Computed values

β-lead(IV) oxide (P4₂/mnm) / derived from r2SCAN and from the RPA on formation and cohesion (on r2SCAN's orbitals) / disagreement between the RPA's formation energy and the functional's: 0.024 eV per atom